DFT results

r2SCAN meta-GGA gives ordered CoGa0.5Al0.5 (Fm-3m, no. 225) an ε1 at 633 nm of 0.01 and an optical dielectric constant (imaginary part, 633 nm) of 22.
r2SCAN meta-GGA gives Y3Pt4Al7 (C2/m) an ε1 at 633 nm of -6.7 and an optical dielectric constant (imaginary part, 633 nm) of 19.